Simulation summary

Tl3CdNi2F9 (space group P-3m1) | r2SCAN+U | sizes of spin moments (with spin-orbit coupling, Ni): 1.74 μB
Rb2Pu2F7 (space group Cmmm) | DFT (r2SCAN) | sizes of spin moments (with spin-orbit coupling, Pu): 4.64 μB | net spin moment (with spin-orbit coupling): 10.71 μB per formula unit
In5Np2Cl12 (space group C2/m) | r2SCAN+U | sizes of spin moments (with spin-orbit coupling, Np): 3.60 μB | net spin moment (with spin-orbit coupling): 6.77 μB per formula unit
Rb3Ac3PuS8 (space group R-3m) | r2SCAN+rVV10 | sizes of spin moments (with spin-orbit coupling, Pu): 3.82 μB | net spin moment (with spin-orbit coupling): 3.85 μB per formula unit
MgMn4Sn6 (space group I-42m) | DFT (r2SCAN) | sizes of spin moments (with spin-orbit coupling, Mn): 3.17 μB
SrPuI4 (space group C2/m) | r2SCAN+rVV10 | sizes of spin moments (with spin-orbit coupling, Pu): 5.42 μB | net spin moment (with spin-orbit coupling): 5.86 μB per formula unit
Ni2TiTe3 (space group P2_1/m) | r2SCAN+rVV10 | sizes of spin moments (with spin-orbit coupling, Ni): 0.27 μB
Cs3NpBr6 (space group P2_1/c) | r2SCAN+rVV10 | sizes of spin moments (with spin-orbit coupling, Np): 3.63 μB | net spin moment (with spin-orbit coupling): 3.88 μB per formula unit
Ti5VSb2 (space group P-4m2) | DFT (r2SCAN) | sizes of spin moments (with spin-orbit coupling, V): 1.70 μB | net spin moment (with spin-orbit coupling): 0.01 μB per formula unit
La2AcPuO8 (space group P2/m) | DFT (r2SCAN) | sizes of spin moments (with spin-orbit coupling, Pu): 1.03 μB | net spin moment (with spin-orbit coupling): 0.94 μB per formula unit
KAcRhO3 (space group C2/m) | DFT (r2SCAN) | sizes of spin moments (with spin-orbit coupling, Rh): 0.56 μB
NiCoTe2 (space group P-4m2) | r2SCAN+rVV10 | sizes of spin moments (with spin-orbit coupling, Co): 1.62 μB
Ti2VIr (space group P4/mmm) | DFT (r2SCAN) | sizes of spin moments (with spin-orbit coupling, V): 1.58 μB
Rb2NpF8 (space group I4/mmm) | DFT (r2SCAN) | sizes of spin moments (with spin-orbit coupling, Np): 0.84 μB | net spin moment (with spin-orbit coupling): 0.90 μB per formula unit
RbFeTeO6 (space group P312) | r2SCAN+U | sizes of spin moments (with spin-orbit coupling, Fe): 2.76 μB | net spin moment (with spin-orbit coupling): 3.00 μB per formula unit
ReF6 (space group Pnma) | r2SCAN+rVV10 | sizes of spin moments (with spin-orbit coupling, Re): 0.39 μB | net spin moment (with spin-orbit coupling): 0.90 μB per formula unit